{"compound": "Ni₃PdIn₄", "space_group": "Im3̄m", "method": "DFT (LDA)", "volume per atom [Å³/atom]": 15.0}